First-principles data

| compound | symmetry | case | functional | remark | cleavage energy E_cl [J/m^2] |
|---|---|---|---|---|---|
| VP₂S₆ | R3, #146 | 2D sheet, 1-layer slab | r²SCAN+D3(BJ) | - | 0.31 |
| 2H-SnS₂ | - | 2D sheet, 5-layer slab | r²SCAN+D3(BJ) | - | 0.30 |
| InAt3 | C2/m | sheet, 2 layers | PET-MAD-S 1.6+D3(BJ) (machine-learned potential) | - | 0.31 |
| TaW₂S₃Se₃ | Cm, #8 | 2D sheet, 1-layer slab | rVV10 | - | 0.50 |
| CdClI | P2₁/m, #11 | 2D sheet, 2-layer slab | HSE06+D3 | - | 0.12 |
| Cu₂MoSe₄ | I4̄2m, #121 | 2D sheet, 1-layer slab | rVV10 | - | 0.41 |
| Hf₂ZrS₄Te₂ | C2/m, #12 | 2D sheet, 2-layer slab | r²SCAN+D3(BJ) | - | 0.32 |
| PbO | Pnma, #62 | 2D sheet, 2-layer slab | r²SCAN+rVV10 | - | 0.36 |
| In₂S₃ | Cm, #8 | 2D sheet, 2-layer slab | r²SCAN+D3(BJ) | - | 0.30 |
| HfSn₂S₃Se₃ | R3, #146 | 2D sheet, 3-layer slab | rVV10 | - | 0.38 |
| TiVPtSe₆ | Cm, #8 | 2D sheet, 2-layer slab | rVV10 | - | 0.47 |
| Pt₅Se₇Te₃ | Cm, #8 | 2D sheet, 1-layer slab | rVV10 | - | 0.55 |
| Ga₂TeSe | Pnma, #62 | 2D sheet, 2-layer slab | r²SCAN+D3(BJ) | - | 0.24 |
| SbAsO₃ | P2₁/c, #14 | 2D sheet, 3-layer slab | MACE-MPA-0+D3(BJ) (machine-learned potential) | - | 0.53 |
| Nb₂CSe₂ | R3̄m, #166 | 2D sheet, 3-layer slab | r²SCAN+rVV10 | doubtful | 0.46 |
| ZnPS₃ | R3̄, #148 | 2D sheet, 1-layer slab | HSE06+D3 | - | 0.22 |
| BiIn₃Sb₂Te₉ | Cm, #8 | 2D sheet, 1-layer slab | r²SCAN+D3(BJ) | - | 0.31 |
| In₃Ga₃Se₄Te₂ | Cm, #8 | 2D sheet, 1-layer slab | r²SCAN+D3(BJ) | - | 0.24 |
| WO2Cl2 | Cc | sheet, 2 layers | rVV10 | - | 0.23 |
| PbMn₂I₆ | C2/m, #12 | 2D sheet, 1-layer slab | rVV10 | - | 0.26 |
| LaGeI | P3̄m1, #164 | 2D sheet, 1-layer slab | r²SCAN+D3(BJ) | - | 0.21 |
| TaS2H | R3m | sheet, 4 layers | rev-vdW-DF2 | - | 0.36 |
| MgSn₂O₃ | Pmm2, #25 | 2D sheet, 2-layer slab | rVV10 | - | 0.43 |
| MgSn₃O₄ | I4mm, #107 | 2D sheet, 2-layer slab | rev-vdW-DF2 | - | 0.80 |
| Lu₂CAt₂ | P3̄m1, #164 | 2D sheet, 2-layer slab | r²SCAN+D3(BJ) | - | 0.33 |
| SrCdAsI | R-3m | sheet, 2 layers | HSE06+D3 | - | 0.13 |
| ZrSnS₄ | C2/c, #15 | 2D sheet, 2-layer slab | LDA | - | 0.28 |
| LiYI4 | P2/m | sheet, 2 layers | r²SCAN+D3(BJ) | - | 0.18 |
| NaH₃O₂ | Pbca, #61 | 2D sheet, 2-layer slab | r²SCAN+D3(BJ) | - | 0.42 |
| LiAlP₂S₆ | C2/c, #15 | 2D sheet, 1-layer slab | PET-OMat-S+D3(BJ) (machine-learned potential) | - | 0.30 |
| BiIn₂SbTe₆ | Pm, #6 | 2D sheet, 1-layer slab | r²SCAN+D3(BJ) | - | 0.32 |
| Hf₂Zr₃Se₇Te₃ | Cm, #8 | 2D sheet, 1-layer slab | rVV10 | - | 0.39 |